Simulation summary

When Hf5SSe4Te5 [P3m1] is calculated with HSE06 (remark: doubtful: it includes the strain energy of another functional's geometry), the formation enthalpy is -1.27 eV atom⁻¹.

We ran r2SCAN on BaNi2P4 [Immm] and found that its formation enthalpy is -0.76 eV atom⁻¹.